Calculated properties

Formula	Functional	Cs 5p orbital occupancy per atom	VBM-referenced center of mass of the occupied Cs 5p partial DOS [eV]	Y 4d orbital occupancy per atom	Cl 3p orbital occupancy per atom	VBM-referenced center of mass of the occupied Cl 3p partial DOS [eV]
elpasolite Cs2LiYCl6	r2SCAN+rVV10	6.0	-5.73	1.7	5.6	-1.09